First-principles data

Ga on Al's site next to Mg on Al's site in theta-Al2O3 (space group C2/m) was studied in DFT-r2SCAN, where its ΔE relative to the closest pair (lowest found, q = -1, d = 4.31 Å) equals -0.01 eV.
Within DFT-r2SCAN, a nearest-neighbor Si_Al–Y_Al pair in aluminum nitride is found to have a ΔE relative to the closest pair (lowest found, q = +1, d = 4.37 Å) of 0.14 eV.